DFT results

## MgZn4Te5 (I-4, #82), temperature: 900, bands: hse06, carriers: electrons, doping: 19
strained cells' levels (r2SCAN, without spin-orbit coupling) results
electron DP constant: 6.6 eV

## Cs3Bi7Se12 (Cm, #8)
strained cells' levels (r2SCAN, without spin-orbit coupling) results
electron DP constant: 2.9 eV

## half-Heusler ScNiSb (F-43m)
strained cells' levels (r2SCAN, without spin-orbit coupling) results
electron DP constant: 0.8 eV